Simulation summary

## Au2CaF12 (C2, monoclinic)
r2SCAN meta-GGA results
NLO coefficient d_powder: 0.09 pm/V
maximum second-order NLO coefficient d for co-polarized fundamental and SH waves: 0.14 pm/V
Miller coefficient: 0.021 pm/V

## SbP3O9 (C222_1, orthorhombic)
r2SCAN meta-GGA results
NLO coefficient d_powder: 0.34 pm/V
maximum second-order NLO coefficient d for co-polarized fundamental and SH waves: 0.47 pm/V
Miller coefficient: 0.043 pm/V

## lithium calcium silicate (I-42m, tetragonal)
r2SCAN meta-GGA results
NLO coefficient d_powder: 0.37 pm/V
maximum second-order NLO coefficient d for co-polarized fundamental and SH waves: 0.51 pm/V
Miller coefficient: 0.054 pm/V

## CrMnK3O8 (R3m, rhombohedral)
r2SCAN meta-GGA results
NLO coefficient d_powder: 33.3 pm/V
maximum second-order NLO coefficient d for co-polarized fundamental and SH waves: 82.1 pm/V
Miller coefficient: 3.859 pm/V

## BaSi6ON8 (Imm2, orthorhombic)
r2SCAN meta-GGA results
NLO coefficient d_powder: 0.82 pm/V
maximum second-order NLO coefficient d for co-polarized fundamental and SH waves: 1.43 pm/V
Miller coefficient: 0.031 pm/V

## Ga2CaSb2O7 (R32, rhombohedral)
r2SCAN meta-GGA results
NLO coefficient d_powder: 2.25 pm/V
maximum second-order NLO coefficient d for co-polarized fundamental and SH waves: 3.26 pm/V
Miller coefficient: 0.130 pm/V

## Ca4Bi6O13 (Amm2)
r2SCAN meta-GGA results
NLO coefficient d_powder: 2.89 pm/V
maximum second-order NLO coefficient d for co-polarized fundamental and SH waves: 5.18 pm/V
Miller coefficient: 0.046 pm/V

## GaCd2AgSe4 (I-42m, tetragonal)
r2SCAN meta-GGA results
NLO coefficient d_powder: 28.9 pm/V
maximum second-order NLO coefficient d for co-polarized fundamental and SH waves: 39.5 pm/V
Miller coefficient: 0.130 pm/V

## paraelectric barium aluminate
r2SCAN meta-GGA results
NLO coefficient d_powder: 0.00 pm/V
maximum second-order NLO coefficient d for co-polarized fundamental and SH waves: 0.00 pm/V

## W3Se2S4 (P-6m2, hexagonal)
r2SCAN meta-GGA results
NLO coefficient d_powder: 10.2 pm/V
maximum second-order NLO coefficient d for co-polarized fundamental and SH waves: 14.8 pm/V
Miller coefficient: 0.012 pm/V

## BiMgSr2Sb (Cmc2_1, orthorhombic)
r2SCAN meta-GGA results
NLO coefficient d_powder: 19.5 pm/V
maximum second-order NLO coefficient d for co-polarized fundamental and SH waves: 33.0 pm/V
Miller coefficient: 0.036 pm/V

## Cs2Ba2C3O9 (I2_13, cubic)
r2SCAN meta-GGA results
NLO coefficient d_powder: 0.21 pm/V
maximum second-order NLO coefficient d for co-polarized fundamental and SH waves: 0.28 pm/V
RI: 1.629
Miller coefficient: 0.046 pm/V

## YBO2Te (Cmc2_1, orthorhombic)
r2SCAN meta-GGA results
NLO coefficient d_powder: 1.29 pm/V
maximum second-order NLO coefficient d for co-polarized fundamental and SH waves: 1.83 pm/V
Miller coefficient: 0.027 pm/V

## lithium gallium selenide (Pna2_1, orthorhombic)
r2SCAN meta-GGA results
NLO coefficient d_powder: 9.78 pm/V
maximum second-order NLO coefficient d for co-polarized fundamental and SH waves: 19.7 pm/V
Miller coefficient: 0.125 pm/V

## Pd4Ti2HfSb4 (I-42m, tetragonal)
r2SCAN meta-GGA results
NLO coefficient d_powder: 44.4 pm/V
maximum second-order NLO coefficient d for co-polarized fundamental and SH waves: 60.6 pm/V
Miller coefficient: 0.007 pm/V

## RhSi2O13P3 (P321, trigonal)
r2SCAN meta-GGA results
NLO coefficient d_powder: 0.05 pm/V
maximum second-order NLO coefficient d for co-polarized fundamental and SH waves: 0.07 pm/V
Miller coefficient: 0.009 pm/V

## SnIn2Te4 (I-4, tetragonal)
r2SCAN meta-GGA results
NLO coefficient d_powder: 255 pm/V
maximum second-order NLO coefficient d for co-polarized fundamental and SH waves: 349 pm/V
Miller coefficient: 0.119 pm/V

## LaTiO2N (I212121)
r2SCAN meta-GGA results
NLO coefficient d_powder: 7.75 pm/V
maximum second-order NLO coefficient d for co-polarized fundamental and SH waves: 10.6 pm/V
Miller coefficient: 0.026 pm/V